Calculated properties

Formula & Symmetry & Functional & Result \\
\hline
MgNH & P4/nmm & vdW-DF-cx & crystal density 2.02 g/cm^3 \\
Mg2RhH7 & R-3m & r²SCAN & crystal density 2.63 g/cm^3; E_coh per atom 2.83 eV/atom \\
PtCu2Be3 & R-3m & r²SCAN & crystal density 8.96 g/cm^3; E_coh per atom 4.39 eV/atom; electronic density of states at the Fermi level N(E_F) 0.292 per eV per atom \\
Bi4SnTe7 & P-3m1 & r2SCAN+rVV10 & crystal density 7.42 g/cm^3; formation energy with respect to competing phases 1 meV/atom; E_coh per atom 2.87 eV/atom \\
Ag3Pd4O12 & Immm & PBEsol & crystal density 6.93 g/cm^3; electronic density of states at the Fermi level N(E_F) 0.48 per eV per atom \\
CaRu2Si2 & I4/mmm & PBE & crystal density 5.79 g/cm^3; formation energy with respect to competing phases -196 meV/atom; E_coh per atom 5.62 eV/atom; electronic density of states at the Fermi level N(E_F) 0.31 per eV per atom \\
Na4Mn3Si2O9 & Cm & r2SCAN+U & crystal density 3.27 g/cm^3; formation energy with respect to competing phases 46 meV/atom \\
MgTa2S4 & Pmma & r²SCAN & crystal density 6.83 g/cm^3; formation energy with respect to competing phases -5 meV/atom; E_coh per atom 5.59 eV/atom \\